crystal & space group & theory & remark & result \\
\hline
Y-Ru-Zn compound Y3Ru2Zn & P4/mmm, #123 & r2SCAN & - & cell volume (6 atoms) 124.0 Å³ \\
MnFe3 & P-6m2 & r2SCAN & - & cell volume (Z = 1) 51.52 Å³ \\
cadmium metaniobate & Pbcn, #60 & r2SCAN+rVV10 & - & cell volume (36 atoms) 443.9 Å³ \\
BaZrTeO6 & P-31c, #163 & r2SCAN & - & cell volume (18 atoms) 291.8 Å³ \\
WRh6Sb (tungsten rhodium antimonide) & P4/mmm, #123 & r2SCAN & - & cell volume (Z = 1) 116.9 Å³ \\
yttrium tantalate & P-4m2, #115 & MACE-MPA-0 (machine-learned potential) & - & cell volume 70.07 Å³; number of formula units Z 1; volume per atom 11.68 Å³ \\
Be4P6N12Se & I-43m & r2SCAN & - & cell volume 483.5 Å³; number of formula units Z 2 \\
Hf-Nb-Cr-Mo compound HfNbCr2Mo4 & P4/mmm, #123 & SevenNet-0 (machine-learned potential) & - & cell volume (Z = 1) 127.0 Å³; volume per atom 15.87 Å³ \\
InZr2TiN5 (indium zirconium titanium nitride) & Cm, #8 & r2SCAN & - & cell volume (Z = 16) 2081 Å³ \\
Ca-Ag-Zn compound CaAg3Zn & I4mm, #107 & r2SCAN & - & cell volume (Z = 2) 207.9 Å³; volume per atom 20.79 Å³ \\
HfSn2S6 & C2/m & PET-OMAD-S+D3(BJ) (machine-learned potential) & - & cell volume 377.3 Å³; number of formula units Z 2 \\
SnGe9 & Cm & HSE12s & - & cell volume 479.7 Å³; number of formula units Z 2; volume per atom 23.98 Å³ \\
SrCdSbH & P3m1, #156 & r2SCAN+rVV10 & - & cell volume (Z = 1) 94.44 Å³ \\
K6O2S & P-31m, #162 & PBEsol0 & - & cell volume 267.0 Å³; number of formula units Z 1 \\
Cd6SSe3Te2 & P3m1, #156 & PBEsol & - & cell volume (12 atoms) 354.6 Å³; volume per atom 29.55 Å³ \\
Zr-Al compound Zr4Al & I4/m, #87 & r2SCAN-L & - & cell volume 216.4 Å³; number of formula units Z 2 \\
Ba2ZrTcO6 (barium zirconium technetium oxide) & Fm-3m, #225 & r2SCAN & - & cell volume 558.8 Å³; number of formula units Z 4 \\
RbTlCu2Ge2S6 & P4cc, #103 & HSE06 & - & cell volume 1249 Å³; number of formula units Z 4 \\
Cs2UOI5 & I4mm & r2SCAN+U & - & cell volume (Z = 2) 838.4 Å³ \\
NaGdO2 (sodium gadolinium oxide) & I41/amd, #141 & PBE & - & cell volume 232.7 Å³; number of atoms in the cell 16 \\
PdMn2B & Cmcm & PET-OMat-S (machine-learned potential) & not the ground state & cell volume 177.0 Å³; number of atoms in the cell 16; volume per atom 11.06 Å³ \\
Rb2Np3IrO12 & R-3m & r2SCAN & - & cell volume (hexagonal axes) 939.1 Å³; number of formula units Z 3; volume per atom 17.39 Å³ \\
CuAu-ordered Ga2AsP & - & GFN1-xTB (tight binding) & - & cell volume 92.69 Å³; number of formula units Z 1 \\
Cu2Co2TiSnSe8 & C2/m, #12 & HSE06 & - & cell volume (28 atoms) 566.0 Å³ \\